First-principles data

Crystal, System, Functional, Lowest optical phonon at the zone centre (negative if imaginary) [cm⁻¹]
B19 IrW, +0.8% biaxial strain in the (001) plane, PET-OMat-S (machine-learned potential), 78.94